DFT results

formula  symmetry  case  functional  density of states within about 0.4 eV of the Fermi level [states/eV per atom]
NiS  P42/mmc  -  r2SCAN  0.467
Hf4Al3  Cmmm  neutral C interstitial defect, 28 atoms/cell  LAK  0.448
Sn4BiTe5  I4/m  -  HSE12s  0.381
Ca7Sn2GeN2  Cmmm  -  HSE03  0.141
Ir2BC3  Fmm2  -  LDA  0.237
Zr7TaC4N4  Pm  Bi at the Zr position (site 3 of 7), 1 out of 21  HSE06  0.226
Sr2PtPd3Ga4  P-4m2  neutral vacant Pd site (4-fold site), 30 atoms/cell  r2SCAN  0.460
PdRh2S4  I41/amd  neutral vacant Rh site, 28 atoms/cell  HSE12s  0.407